* RuNiAl₂ (Cmmm): PW91 volume of the unit cell 207.2 Å³, number of atoms in the cell 16
* Ta3Ni2 (I4/mmm): DFT-PBEsol volume of the conventional unit cell 148.2 Å³, number of atoms in the cell 10
* celestine (SrSO4) (Pnma): DFT-PBE unit cell volume (24 atoms) 322.1 Å³
* CaReB3 (P21/m): DFT (r2SCAN) unit cell volume (Z = 2) 110.4 Å³
* Ta2CSi (R-3m): DFT-PBE conventional cell volume (hexagonal axes, Z = 3) 170.0 Å³, volume per atom 14.17 Å³
* alpha′-Ag₃In (Pm-3m): PET-OMat-S (machine-learned potential) volume of the conventional unit cell 76.00 Å³, number of atoms in the cell 4
* RbLaSi₄ (C222₁): DFT-PBEsol volume of the unit cell (Z = 4) 555.8 Å³
* Ni(O2)2F2 (Pca21): r2SCAN+rVV10 volume of the conventional unit cell 357.6 Å³, number of atoms in the cell 28